covellite copper(II) sulfide (P6₃/mmc); r2SCAN, harmonic (remark: the same as without the splitting, since it is a metal in r²SCAN); highest phonon at Γ with LO-TO splitting 451 cm⁻¹
gallium arsenide; PBEsol, harmonic, on the crystal relaxed again in that; highest phonon at Γ with LO-TO splitting 280 cm⁻¹; TO phonon at Γ 263 cm⁻¹ [experiment: zone-centre LO phonon = 291 cm⁻¹ (zincblende, 298 K, infrared reflectivity), zone-centre TO phonon = 268.9 cm⁻¹]
delafossite CuInO2 (R-3m); r2SCAN+D3; highest phonon at Γ with LO-TO splitting 724 cm⁻¹
KV4O10 (Cmcm); RPBE (remark: it relaxed far from the starting structure; the same as without the splitting, since it is a metal in RPBE); highest phonon at Γ with LO-TO splitting 1033 cm⁻¹